{"formula": "gamma-Au9In4", "xc": "r2SCAN", "energy above hull [meV/atom]": 23, "cohesive energy [eV/atom]": 3.26, "states at Fermi level [per eV per atom]": 0.13, "unenhanced Sommerfeld coefficient [mJ/(mol K²)]": 4.0, "density [g/cm³]": 15.07, "formation energy with spin-orbit coupling [eV/atom]": -0.149, "experimental value": "density 15.6 g/cm³ (Al4Cu9 type)"}
{"formula": "Ba2Cr2OSe2F2", "sg": "I4/mmm", "xc": "r2SCAN", "energy above hull [meV/atom]": 52, "cohesive energy [eV/atom]": 4.78, "states at Fermi level [per eV per atom]": 0.08, "unenhanced Sommerfeld coefficient [mJ/(mol K²)]": 1.71, "density [g/cm³]": 5.63}
{"formula": "La6CuSn2", "sg": "P-62m", "xc": "r2SCAN", "energy above hull [meV/atom]": 10, "cohesive energy [eV/atom]": 4.30, "states at Fermi level [per eV per atom]": 0.75, "unenhanced Sommerfeld coefficient [mJ/(mol K²)]": 16.02, "density [g/cm³]": 6.60, "formation energy with spin-orbit coupling [eV/atom]": -0.523}
{"formula": "Y8RhAg2", "sg": "C2/m", "xc": "r2SCAN", "energy above hull [meV/atom]": 43, "cohesive energy [eV/atom]": 4.28, "states at Fermi level [per eV per atom]": 0.68, "unenhanced Sommerfeld coefficient [mJ/(mol K²)]": 17.7, "density [g/cm³]": 5.71}
{"formula": "Cs2InBi2", "sg": "C2/m", "xc": "r2SCAN+rVV10", "energy above hull [meV/atom]": 53, "cohesive energy [eV/atom]": 2.31, "states at Fermi level [per eV per atom]": 0.30, "unenhanced Sommerfeld coefficient [mJ/(mol K²)]": 3.55, "density [g/cm³]": 6.25, "formation energy with spin-orbit coupling [eV/atom]": -0.481}
{"formula": "TiTaGeC", "sg": "P6_3mc", "xc": "r2SCAN", "energy above hull [meV/atom]": 2, "cohesive energy [eV/atom]": 6.76, "states at Fermi level [per eV per atom]": 0.47, "unenhanced Sommerfeld coefficient [mJ/(mol K²)]": 4.44, "density [g/cm³]": 9.53, "formation energy with spin-orbit coupling [eV/atom]": -0.727}
{"formula": "Ni2CuZn", "sg": "Cm", "xc": "r2SCAN", "energy above hull [meV/atom]": 53, "cohesive energy [eV/atom]": 3.74, "states at Fermi level [per eV per atom]": 0.62, "unenhanced Sommerfeld coefficient [mJ/(mol K²)]": 5.88, "density [g/cm³]": 9.11}
{"formula": "AgMn3(CO3)4", "sg": "R32", "xc": "r2SCAN+U", "energy above hull [meV/atom]": 14, "states at Fermi level [per eV per atom]": 0.27, "unenhanced Sommerfeld coefficient [mJ/(mol K²)]": 13.0, "density [g/cm³]": 3.94}
{"formula": "Ba2Pt4AuIn3", "sg": "P-4m2", "xc": "r2SCAN", "energy above hull [meV/atom]": 61, "cohesive energy [eV/atom]": 4.46, "states at Fermi level [per eV per atom]": 0.45, "unenhanced Sommerfeld coefficient [mJ/(mol K²)]": 10.7, "density [g/cm³]": 11.01, "formation energy with spin-orbit coupling [eV/atom]": -0.677}
{"formula": "LuScCoSi2", "sg": "C2/m", "xc": "r2SCAN", "energy above hull [meV/atom]": 16, "cohesive energy [eV/atom]": 5.28, "states at Fermi level [per eV per atom]": 0.45, "unenhanced Sommerfeld coefficient [mJ/(mol K²)]": 5.35, "density [g/cm³]": 6.66}
{"formula": "Sr2Pd4As3", "sg": "I-4m2", "xc": "r2SCAN", "energy above hull [meV/atom]": 0.0, "cohesive energy [eV/atom]": 4.07, "states at Fermi level [per eV per atom]": 0.37, "unenhanced Sommerfeld coefficient [mJ/(mol K²)]": 7.92, "density [g/cm³]": 7.32}
{"formula": "ScHf", "sg": "R-3m", "xc": "r2SCAN", "energy above hull [meV/atom]": 53, "cohesive energy [eV/atom]": 5.15, "states at Fermi level [per eV per atom]": 1.02, "unenhanced Sommerfeld coefficient [mJ/(mol K²)]": 4.78, "density [g/cm³]": 7.89, "formation energy with spin-orbit coupling [eV/atom]": 0.047}